[r²SCAN+SOC] zinc metastannate [R-3c, No. 167], hole carriers: largest ratio of power factor to scattering time at 300 K = 20 ×10¹⁰ W/(m K² s), largest ratio of power factor to scattering time at 600 K = 42 ×10¹⁰ W/(m K² s), largest ratio of power factor to scattering time at 900 K = 53 ×10¹⁰ W/(m K² s)
[HSE06+SOC] Ba2Ag2SbP [P-6m2], electrons: maximum S²σ/τ at 300 K for abs(S) ≥ 100 μV/K = 15 ×10¹⁰ W/(m K² s)
[HSE06+SOC] ordered BeSn0.5Ge0.5P2 [I-4, No. 82], hole carriers: largest ratio of power factor to scattering time at 300 K = 11 ×10¹⁰ W/(m K² s), largest ratio of power factor to scattering time at 600 K = 36 ×10¹⁰ W/(m K² s), largest ratio of power factor to scattering time at 900 K = 70 ×10¹⁰ W/(m K² s)
[HSE06+SOC] Sr2Ca(AsO4)2 [R-3m, No. 166], hole carriers: largest ratio of power factor to scattering time at 300 K = 16 ×10¹⁰ W/(m K² s), largest ratio of power factor to scattering time at 600 K = 29 ×10¹⁰ W/(m K² s), largest ratio of power factor to scattering time at 900 K = 33 ×10¹⁰ W/(m K² s)
[r²SCAN+SOC] Ca2(CN2)F2 [P-3m1, No. 164], hole carriers (remark: The holes are so heavy that they may hop rather than move in bands, which the calculation assumes): largest ratio of power factor to scattering time at 300 K = 14 ×10¹⁰ W/(m K² s), largest ratio of power factor to scattering time at 600 K = 22 ×10¹⁰ W/(m K² s), largest ratio of power factor to scattering time at 900 K = 24 ×10¹⁰ W/(m K² s)
[r²SCAN+SOC] uranium trioxide [Pm-3m, No. 221], hole carriers (remark: The undoped crystal's own electrons and holes change the coefficient by 10 μV/K or more up to 10¹⁸ per cm³ at 900 K, and the second set's often at heavier doping and lower temperature too. Those values hang on the gap, and on giving electrons and holes the same relaxation time. r2SCAN usually makes a gap too narrow. HSE06 gives these bands a gap of 2.39 eV): largest ratio of power factor to scattering time at 300 K = 7.4 ×10¹⁰ W/(m K² s), largest ratio of power factor to scattering time at 600 K = 20 ×10¹⁰ W/(m K² s), largest ratio of power factor to scattering time at 900 K = 36 ×10¹⁰ W/(m K² s)
[HSE06+SOC] Ga5P3Se3 [Pmm2, No. 25], hole carriers: largest ratio of power factor to scattering time at 300 K = 6.5 ×10¹⁰ W/(m K² s), largest ratio of power factor to scattering time at 600 K = 12 ×10¹⁰ W/(m K² s), largest ratio of power factor to scattering time at 900 K = 18 ×10¹⁰ W/(m K² s)
[HSE06+SOC] Li2MgBr4 [Cmmm, No. 65], mobile electrons: largest ratio of power factor to scattering time at 300 K = 2.3 ×10¹⁰ W/(m K² s), largest ratio of power factor to scattering time at 600 K = 6.4 ×10¹⁰ W/(m K² s), largest ratio of power factor to scattering time at 900 K = 12 ×10¹⁰ W/(m K² s)
[HSE06+SOC] BiSb3Te6 [R-3m], electrons: largest ratio of power factor to scattering time at 300 K = 5.2 ×10¹⁰ W/(m K² s), largest ratio of power factor to scattering time at 600 K = 11 ×10¹⁰ W/(m K² s), largest ratio of power factor to scattering time at 900 K = 22 ×10¹⁰ W/(m K² s)
[HSE06 hybrid DFT] Ca2Bi2O5 [P-1, No. 2], hole carriers: largest ratio of power factor to scattering time at 300 K = 5.7 ×10¹⁰ W/(m K² s), largest ratio of power factor to scattering time at 600 K = 6.7 ×10¹⁰ W/(m K² s), largest ratio of power factor to scattering time at 900 K = 6.3 ×10¹⁰ W/(m K² s)
[r²SCAN+SOC] skippenite (Bi2TeSe2) [R-3m, No. 166], mobile electrons (remark: The undoped crystal's own electrons and holes change the coefficient by 10 μV/K or more up to 10¹⁸ per cm³ at 300 K, up to 10¹⁹ at 600 K and up to 10²⁰ at 900 K, and the second set's often at heavier doping and lower temperature too. Those values hang on the gap, and on giving electrons and holes the same relaxation time. r2SCAN usually makes a gap too narrow. HSE06 gives these bands a gap of 0.19 eV): maximum S²σ/τ at 300 K for abs(S) ≥ 100 μV/K = 1.7 ×10¹⁰ W/(m K² s), maximum S²σ/τ at 600 K for abs(S) ≥ 100 μV/K = 6.3 ×10¹⁰ W/(m K² s), maximum S²σ/τ at 900 K for abs(S) ≥ 100 μV/K = 14 ×10¹⁰ W/(m K² s)
[HSE06+SOC] Ag2BeSiTe4 [I-4, No. 82], hole carriers: maximum S²σ/τ at 300 K for abs(S) ≥ 100 μV/K = 4.1 ×10¹⁰ W/(m K² s), maximum S²σ/τ at 600 K for abs(S) ≥ 100 μV/K = 22 ×10¹⁰ W/(m K² s)
[HSE06+SOC] AgBiS2 [R-3m], holes: largest ratio of power factor to scattering time at 300 K = 43 ×10¹⁰ W/(m K² s), largest ratio of power factor to scattering time at 600 K = 120 ×10¹⁰ W/(m K² s), largest ratio of power factor to scattering time at 900 K = 190 ×10¹⁰ W/(m K² s)
[r²SCAN+SOC] defect chalcopyrite magnesium gallium selenide, mobile electrons: maximum S²σ/τ at 300 K for abs(S) ≥ 100 μV/K = 1.9 ×10¹⁰ W/(m K² s), maximum S²σ/τ at 600 K for abs(S) ≥ 100 μV/K = 5.0 ×10¹⁰ W/(m K² s)
[HSE06+SOC] Cd5ZnO6 [C2/m, No. 12], hole carriers: largest ratio of power factor to scattering time at 300 K = 65 ×10¹⁰ W/(m K² s), largest ratio of power factor to scattering time at 600 K = 110 ×10¹⁰ W/(m K² s), largest ratio of power factor to scattering time at 900 K = 140 ×10¹⁰ W/(m K² s)
[HSE06+SOC] ordered Mg0.2Hg0.4Cd0.4Te [I-4m2, No. 119], hole carriers: largest ratio of power factor to scattering time at 300 K = 4.8 ×10¹⁰ W/(m K² s), largest ratio of power factor to scattering time at 600 K = 12 ×10¹⁰ W/(m K² s), largest ratio of power factor to scattering time at 900 K = 20 ×10¹⁰ W/(m K² s)
[HSE06+SOC] SnO(SO4) [C2/c, No. 15], mobile electrons: largest ratio of power factor to scattering time at 300 K = 3.3 ×10¹⁰ W/(m K² s), largest ratio of power factor to scattering time at 600 K = 9.0 ×10¹⁰ W/(m K² s), largest ratio of power factor to scattering time at 900 K = 16 ×10¹⁰ W/(m K² s)
[HSE06+SOC] KScO2 [R-3m], electrons: largest ratio of power factor to scattering time at 300 K = 12 ×10¹⁰ W/(m K² s), largest ratio of power factor to scattering time at 600 K = 34 ×10¹⁰ W/(m K² s), largest ratio of power factor to scattering time at 900 K = 61 ×10¹⁰ W/(m K² s)
[HSE06+SOC] Ag2BeGeO4 [I-4, No. 82], mobile electrons: largest ratio of power factor to scattering time at 300 K = 2.4 ×10¹⁰ W/(m K² s), largest ratio of power factor to scattering time at 600 K = 6.8 ×10¹⁰ W/(m K² s), largest ratio of power factor to scattering time at 900 K = 12 ×10¹⁰ W/(m K² s)
[HSE06+SOC] strontium orthogermanate [Fddd, No. 70], hole carriers: largest ratio of power factor to scattering time at 300 K = 18 ×10¹⁰ W/(m K² s), largest ratio of power factor to scattering time at 600 K = 21 ×10¹⁰ W/(m K² s), largest ratio of power factor to scattering time at 900 K = 22 ×10¹⁰ W/(m K² s)
[r²SCAN+SOC] TiGe2O6 [C2/c, No. 15], hole carriers: largest ratio of power factor to scattering time at 300 K = 12 ×10¹⁰ W/(m K² s), largest ratio of power factor to scattering time at 600 K = 18 ×10¹⁰ W/(m K² s), largest ratio of power factor to scattering time at 900 K = 19 ×10¹⁰ W/(m K² s)
[HSE06+SOC] Ti7Sn3O20 [Cmmm, No. 65], hole carriers: largest ratio of power factor to scattering time at 600 K = 13 ×10¹⁰ W/(m K² s), largest ratio of power factor to scattering time at 900 K = 22 ×10¹⁰ W/(m K² s)
[r²SCAN+SOC] BaCaGe [Pnma], holes (remark: The undoped crystal's own electrons and holes change the coefficient by 10 μV/K or more up to 10¹⁹ per cm³ at 600 K and up to 10²⁰ at 900 K, and the second set's often at heavier doping and lower temperature too. Those values, of which some even have their sign reversed, hang on the gap, and on giving electrons and holes the same relaxation time. r2SCAN usually makes a gap too narrow. HSE06 gives these bands a gap of 0.68 eV): largest ratio of power factor to scattering time at 300 K = 7.1 ×10¹⁰ W/(m K² s), largest ratio of power factor to scattering time at 600 K = 15 ×10¹⁰ W/(m K² s), largest ratio of power factor to scattering time at 900 K = 23 ×10¹⁰ W/(m K² s)
[HSE06+SOC] defect chalcopyrite cadmium thiogallate [I-4, No. 82], hole carriers: largest ratio of power factor to scattering time at 300 K = 23 ×10¹⁰ W/(m K² s), largest ratio of power factor to scattering time at 600 K = 48 ×10¹⁰ W/(m K² s), largest ratio of power factor to scattering time at 900 K = 61 ×10¹⁰ W/(m K² s)